DFT results

Crystal	Space group	Theory	Result
monoclinic Cs1 In1 P2 Se7	C2, monoclinic	r²SCAN+rVV10	cesium 5p occupation number per atom 6.0; cesium 5p band centre (filled states only, valence band top at zero) -7.77 eV; indium 5s occupation number per atom 1.0; indium 5s band centre (filled states only, valence band top at zero) -5.69 eV; indium 5p occupation number per atom 1.6; phosphorus 3p occupation number per atom 3.0
Zr3IrS	Cmcm	r2SCAN	zirconium 4d occupation number per atom 3.1; centre of gravity of the occupied Zr 4d states with respect to the Fermi energy -2.59 eV; iridium 5d occupation number per atom 7.9; centre of gravity of the occupied Ir 5d states with respect to the Fermi energy -3.38 eV; sulfur 3p occupation number per atom 4.5; centre of gravity of the occupied S 3p states with respect to the Fermi energy -5.91 eV
monoclinic Ni2 Pd6 Pt1	C2/m, monoclinic	r2SCAN	nickel 3d occupation number per atom 8.6; centre of gravity of the occupied Ni 3d states with respect to the Fermi energy -2.31 eV; palladium 4d occupation number per atom 9.3; centre of gravity of the occupied Pd 4d states with respect to the Fermi energy -2.79 eV; platinum 5d occupation number per atom 9.0; centre of gravity of the occupied Pt 5d states with respect to the Fermi energy -2.85 eV
rhombohedral Gd6 Mo1 O12	R-3, rhombohedral	r2SCAN	oxygen 2p occupation number per atom 4.8; oxygen 2p band centre (filled states only, valence band top at zero) -1.95 eV
tetragonal Au1 Ba2 Ir3 Sn4	P-4m2, tetragonal	r2SCAN	barium 5p occupation number per atom 6.0; centre of gravity of the occupied Ba 5p states with respect to the Fermi energy -13.31 eV; iridium 5d occupation number per atom 8.3; centre of gravity of the occupied Ir 5d states with respect to the Fermi energy -2.17 eV; gold 5d occupation number per atom 9.7; centre of gravity of the occupied Au 5d states with respect to the Fermi energy -5.09 eV
HfPd3Al2	P-3m1	r2SCAN	hafnium 5d occupation number per atom 2.9; centre of gravity of the occupied Hf 5d states with respect to the Fermi energy -3.31 eV; palladium 4d occupation number per atom 9.3; centre of gravity of the occupied Pd 4d states with respect to the Fermi energy -4.08 eV; aluminum 3p occupation number per atom 2.3; centre of gravity of the occupied Al 3p states with respect to the Fermi energy -3.75 eV
francisite-type BiCu3O2(SeO3)2Br	-	r²SCAN+U+rVV10	selenium 4p occupation number per atom 2.1; selenium 4p band centre (filled states only, valence band top at zero) -5.67 eV; bromine 4p occupation number per atom 5.7; bromine 4p band centre (filled states only, valence band top at zero) -0.76 eV; oxygen 2p occupation number per atom 4.9; oxygen 2p band centre (filled states only, valence band top at zero) -3.71 eV
Na2MnSe3	C2/m	r2SCAN	manganese 3d occupation number per atom 5.3; manganese 3d band centre (filled states only, valence band top at zero) -3.11 eV; selenium 4p occupation number per atom 4.8; selenium 4p band centre (filled states only, valence band top at zero) -2.20 eV
orthorhombic Co6 Fe1 Rh1	Amm2, orthorhombic	r2SCAN	iron 3d occupation number per atom 6.6; centre of gravity of the occupied Fe 3d states with respect to the Fermi energy -3.14 eV; cobalt 3d occupation number per atom 7.7; centre of gravity of the occupied Co 3d states with respect to the Fermi energy -2.84 eV; rhodium 4d occupation number per atom 8.4; centre of gravity of the occupied Rh 4d states with respect to the Fermi energy -3.22 eV
Y3IrPt2In3	P-62m	r2SCAN	yttrium 4d occupation number per atom 2.0; centre of gravity of the occupied Y 4d states with respect to the Fermi energy -2.61 eV; iridium 5d occupation number per atom 8.1; centre of gravity of the occupied Ir 5d states with respect to the Fermi energy -2.36 eV; platinum 5d occupation number per atom 9.0; centre of gravity of the occupied Pt 5d states with respect to the Fermi energy -3.39 eV
cubic C1 La3 Pb1	Pm-3m, cubic	r2SCAN	lanthanum 5d occupation number per atom 2.0; lanthanum 4f occupation number per atom 0.2; centre of gravity of the occupied La 4f states with respect to the Fermi energy -1.46 eV; lead 6s occupation number per atom 1.5; centre of gravity of the occupied Pb 6s states with respect to the Fermi energy -8.47 eV; lead 6p occupation number per atom 3.0
monoclinic Al1 B1 H3 Na1 O10 P2	C2/c, monoclinic	r2SCAN	phosphorus 3p occupation number per atom 1.1; phosphorus 3p band centre (filled states only, valence band top at zero) -5.16 eV; oxygen 2p occupation number per atom 5.0; oxygen 2p band centre (filled states only, valence band top at zero) -2.99 eV
orthorhombic La1 O3 Rb3	Imma, orthorhombic	r2SCAN	oxygen 2p occupation number per atom 5.1; oxygen 2p band centre (filled states only, valence band top at zero) -0.93 eV
triclinic Br1 F2 Hg2	P-1, triclinic	r²SCAN+rVV10	mercury 5d occupation number per atom 9.9; mercury 5d band centre (filled states only, valence band top at zero) -5.02 eV; bromine 4p occupation number per atom 5.5; bromine 4p band centre (filled states only, valence band top at zero) -1.53 eV; fluorine 2p occupation number per atom 5.7; fluorine 2p band centre (filled states only, valence band top at zero) -3.37 eV
Pt3CuZn2	P4/mmm	r2SCAN	platinum 5d occupation number per atom 9.3; centre of gravity of the occupied Pt 5d states with respect to the Fermi energy -3.17 eV; copper 3d occupation number per atom 9.7; centre of gravity of the occupied Cu 3d states with respect to the Fermi energy -2.32 eV; zinc 3d occupation number per atom 10; centre of gravity of the occupied Zn 3d states with respect to the Fermi energy -7.29 eV
orthorhombic Ca1 Pt2 Y1	Amm2, orthorhombic	r2SCAN	yttrium 4d occupation number per atom 1.9; centre of gravity of the occupied Y 4d states with respect to the Fermi energy -2.88 eV; platinum 5d occupation number per atom 9.3; centre of gravity of the occupied Pt 5d states with respect to the Fermi energy -3.16 eV
orthorhombic Ir2 Nb1 Sb2 Sc1	Pmn21, orthorhombic	r2SCAN	scandium 3d occupation number per atom 1.9; scandium 3d band centre (filled states only, valence band top at zero) -2.15 eV; niobium 4d occupation number per atom 4.1; niobium 4d band centre (filled states only, valence band top at zero) -2.83 eV; iridium 5d occupation number per atom 8.1; iridium 5d band centre (filled states only, valence band top at zero) -3.23 eV
tetragonal B1 Pd1 Rh2 Sc1	P4/mmm, tetragonal	r2SCAN	boron 2p occupation number per atom 2.4; centre of gravity of the occupied B 2p states with respect to the Fermi energy -4.96 eV
triclinic Li1 O16 Ti8	P1, triclinic	r²SCAN+U	titanium 3d occupation number per atom 1.9; titanium 3d band centre (filled states only, valence band top at zero) -5.67 eV; oxygen 2p occupation number per atom 4.9; oxygen 2p band centre (filled states only, valence band top at zero) -4.99 eV
rhombohedral F1 Mn1 O1	R-3m, rhombohedral	r²SCAN+U	manganese 3d occupation number per atom 4.9; manganese 3d band centre (filled states only, valence band top at zero) -3.19 eV; oxygen 2p occupation number per atom 5.0; oxygen 2p band centre (filled states only, valence band top at zero) -2.94 eV; fluorine 2p occupation number per atom 5.7; fluorine 2p band centre (filled states only, valence band top at zero) -4.24 eV
monoclinic Cs4 Se13 Tc6	C2/c, monoclinic	r²SCAN+rVV10	cesium 5p occupation number per atom 6.0; cesium 5p band centre (filled states only, valence band top at zero) -8.82 eV; technetium 4d occupation number per atom 5.8; technetium 4d band centre (filled states only, valence band top at zero) -3.23 eV; selenium 4p occupation number per atom 4.5; selenium 4p band centre (filled states only, valence band top at zero) -2.97 eV
tetragonal P3 Pt7 Sc1 Sr2	I-4m2, tetragonal	r2SCAN	scandium 3d occupation number per atom 1.8; centre of gravity of the occupied Sc 3d states with respect to the Fermi energy -3.38 eV; platinum 5d occupation number per atom 9.0; centre of gravity of the occupied Pt 5d states with respect to the Fermi energy -3.73 eV; phosphorus 3p occupation number per atom 3.8; centre of gravity of the occupied P 3p states with respect to the Fermi energy -4.60 eV
monoclinic As4 Br16 Ga4 Hg11	C2/m, monoclinic	r²SCAN+rVV10	mercury 5d occupation number per atom 9.9; mercury 5d band centre (filled states only, valence band top at zero) -6.15 eV; gallium 4s occupation number per atom 1.0; gallium 4s band centre (filled states only, valence band top at zero) -7.95 eV; gallium 4p occupation number per atom 1.7; arsenic 4s occupation number per atom 1.8
orthorhombic Hf3 Rh5	Cmmm, orthorhombic	r2SCAN	hafnium 5d occupation number per atom 2.8; centre of gravity of the occupied Hf 5d states with respect to the Fermi energy -3.12 eV; rhodium 4d occupation number per atom 8.3; centre of gravity of the occupied Rh 4d states with respect to the Fermi energy -2.79 eV
monoclinic C12H19N3O4	Pc, monoclinic	r²SCAN+rVV10	carbon 2p occupation number per atom 2.8; carbon 2p band centre (filled states only, valence band top at zero) -5.36 eV; hydrogen 1s occupation number per atom 0.6; hydrogen 1s band centre (filled states only, valence band top at zero) -6.04 eV; oxygen 2p occupation number per atom 4.6; oxygen 2p band centre (filled states only, valence band top at zero) -3.71 eV
monoclinic In1 O9 Ta3	P21/m, monoclinic	r2SCAN	indium 5s occupation number per atom 0.5; indium 5s band centre (filled states only, valence band top at zero) -4.92 eV; indium 5p occupation number per atom 0.7; indium 5p band centre (filled states only, valence band top at zero) -3.46 eV; tantalum 5d occupation number per atom 2.3; tantalum 5d band centre (filled states only, valence band top at zero) -3.58 eV
Ta5GeSi2	I4/mcm	r2SCAN	tantalum 5d occupation number per atom 4.2; centre of gravity of the occupied Ta 5d states with respect to the Fermi energy -2.97 eV; germanium 4s occupation number per atom 1.3; centre of gravity of the occupied Ge 4s states with respect to the Fermi energy -10.22 eV; germanium 4p occupation number per atom 3.0; centre of gravity of the occupied Ge 4p states with respect to the Fermi energy -4.29 eV
AgNiTe	F-43m	r2SCAN	tellurium 5p occupation number per atom 4.5; centre of gravity of the occupied Te 5p states with respect to the Fermi energy -4.27 eV
Li6Ti2O7	P-1	r2SCAN	titanium 3d occupation number per atom 2.0; titanium 3d band centre (filled states only, valence band top at zero) -2.89 eV; oxygen 2p occupation number per atom 5.1; oxygen 2p band centre (filled states only, valence band top at zero) -1.90 eV
tetragonal ordered Hf0.5Zr0.5CuSi2	P4mm, tetragonal	r2SCAN	silicon 3p occupation number per atom 2.9; centre of gravity of the occupied Si 3p states with respect to the Fermi energy -3.26 eV
Hg3S2I2	Imma	r²SCAN+rVV10	mercury 5d occupation number per atom 9.9; mercury 5d band centre (filled states only, valence band top at zero) -6.09 eV; sulfur 3p occupation number per atom 4.7; sulfur 3p band centre (filled states only, valence band top at zero) -2.60 eV; iodine 5p occupation number per atom 5.6; iodine 5p band centre (filled states only, valence band top at zero) -1.00 eV
TaSn2	Fddd	r2SCAN	tantalum 5d occupation number per atom 4.2; centre of gravity of the occupied Ta 5d states with respect to the Fermi energy -2.25 eV; tin 5s occupation number per atom 1.4; centre of gravity of the occupied Sn 5s states with respect to the Fermi energy -7.32 eV; tin 5p occupation number per atom 2.6; centre of gravity of the occupied Sn 5p states with respect to the Fermi energy -3.10 eV